DFT results

| crystal | space group | method | nearest-neighbour Pd–Pd distance [Å] | distance between the nearest palladium and antimony atoms [Å] | distance between the nearest yttrium and palladium atoms [Å] |
|---|---|---|---|---|---|
| Y₃Pd₁₂Sb | P4/mmm | DFT-r2SCAN | 2.80 | 2.80 | 2.86 |